First-principles data

We ran MS-B86bl on Al3Pt (Pm-3m) and found that its mean density of states in a window of roughly ±0.2 eV centred on EF is 0.435 states/eV per atom and its mean Fermi speed is 6.802 10⁵ m/s.

We ran r2SCAN on Hf3Fe intermetallic (No. 63) and found that its mean density of states in a window of roughly ±0.2 eV centred on EF is 1.067 states/eV per atom.

When In6Al2O (indium aluminum oxide) (No. 225) (at the lattice parameters of Sc6Al2O) is calculated with PBEsol+SOC (remark: doubtful), the mean density of states in a window of roughly ±0.2 eV centred on EF is 0.415 states/eV per atom.

We ran MS-B86bl on SrYAg2 intermetallic (No. 123) (at the lattice parameters of SrCaAg2) (remark: doubtful: the average over energy may be far from the value at the Fermi level itself, and can even change the other way) and found that its mean density of states in a window of roughly ±0.2 eV centred on EF is 0.871 states/eV per atom.

When AsSb2Se4 (No. 166) is calculated with r²SCAN+rVV10, the mean density of states in a window of roughly ±0.2 eV centred on EF is 0.397 states/eV per atom.

When PbSnZnSe3 (lead tin zinc selenide) (No. 107) (at p = 3 GPa) is calculated with v2-sregTM (remark: doubtful: the average over energy may be far from the value at the Fermi level itself, and can even change the other way), the mean density of states in a window of roughly ±0.2 eV centred on EF is 0.114 states/eV per atom.

When a (101) film of VPd3Cu2 (about 13 Å thick ({301} on the underlying tetragonal axes), with Zn for the outermost Cu) is calculated with PBEsol, the mean density of states in a window of roughly ±0.2 eV centred on EF is 0.711 states/eV per atom.

When CoIrGeSi (No. 31) (at the lattice parameters of IrPdGeSi) is calculated with HSE06, the mean density of states in a window of roughly ±0.2 eV centred on EF is 0.451 states/eV per atom.

We ran LDA on PdNiSb (palladium nickel antimonide) (No. 216) and found that its mean density of states in a window of roughly ±0.2 eV centred on EF is 0.613 states/eV per atom and its mean Fermi speed is 6.967 10⁵ m/s.

When CaCuP (calcium copper phosphide) (No. 194) is calculated with rMS-RPBEl, the mean density of states in a window of roughly ±0.2 eV centred on EF is 0.120 states/eV per atom.

We ran MS-B86bl on rock-salt titanium(IV) carbide (No. 225) (+1.5% [110] uniaxial strain, lateral dimensions fixed) and found that its mean density of states in a window of roughly ±0.2 eV centred on EF is 0.136 states/eV per atom, its strain energy per atom is 3.154 meV per atom and its uniaxial stress (tension positive) is 7.097 GPa.

We ran HSE06 on Al5P4As (No. 166) and found that its mean density of states in a window of roughly ±0.2 eV centred on EF is 0.207 states/eV per atom.